{"compound": "CrO2", "space_group": "Pnma", "method": "r²SCAN+U", "imaginary part of the interband dielectric function at 3 eV": 0.91, "imaginary part of the interband dielectric function at 5 eV": 7.9}
{"compound": "NaMgCoH6", "space_group": "F-43m", "method": "r2SCAN", "shear modulus [GPa]": 40.3, "Young's modulus [GPa]": 98.0, "Poisson's ratio": 0.22, "density [g cm⁻³]": 2.64, "bulk modulus [GPa]": 57.9, "A_U": 0.02}
{"compound": "Cd4BeTe5", "space_group": "R3m", "method": "HSE06", "density [g cm⁻³]": 5.569, "average nearest-neighbor distance ⟨d_NN⟩ [Å]": 2.718, "a-axis length [Å]": 4.506, "unit-cell parameter c [Å]": 55.80, "average distance from the Be site to its 4 nearest neighbors [Å]": 2.619}
{"compound": "Ti₂MgN₃", "space_group": "P6₃/mcm", "method": "r2SCAN", "magnetic moment [μB/atom]": 0.0}
{"compound": "ZnGa2GeP4", "space_group": "I-4", "method": "r2SCAN", "magnetic moment [μB/atom]": 0.0}
{"compound": "2H-MoS₂", "space_group": "P6₃/mmc", "method": "r²SCAN+SOC", "remark": "The undoped crystal's own electrons and holes change the coefficient by 10 μV/K or more up to 10¹⁸ per cm³ at 900 K, and the second set's often at heavier doping and lower temperature too. Those values hang on the gap, and on giving electrons and holes the same relaxation time. r2SCAN usually makes a gap too narrow. HSE06 gives these bands a gap of 1.46 eV", "S (undoped, 900 K) [μV/K]": -45}
{"compound": "AlGa₂InAs₄", "space_group": "R3m", "method": "PBEsol", "remark": "without LO-TO splitting", "highest optical phonon frequency at Γ [cm-1]": 360}
{"compound": "PtRhMoNb", "space_group": "Pmmm", "method": "r2SCAN", "n(Pt 5d) per atom summed over filled states": 8.7, "normalized first moment of the occupied Pt 5d projected density of states about E_F [eV]": -4.28}
{"compound": "AlPd₂TiSr", "space_group": "I4̄m2", "method": "HSE06", "lowest optical-branch frequency at the BZ center (negative for an imaginary mode) [cm-1]": 102.0}
{"compound": "Ag₂SrSiTe₄", "space_group": "I222", "method": "r²SCAN+rVV10", "calculated fundamental gap including spin–orbit effects [eV]": 0.00}
{"compound": "Sr2MnSn2O8", "space_group": "C2/m", "system": "at 300 K", "method": "r²SCAN+U", "100 × F_cubic/F_harmonic at classical thermal displacements": 15, "percentage of the inverse lifetime of heat-carrying phonons due to four-phonon collisions": 4, "Wigner coherence term as a percentage of total κ_L": 2}
{"compound": "Cs3K3HgF8", "space_group": "R-3m", "method": "r2SCAN", "ΔH_f [eV/atom]": -2.6}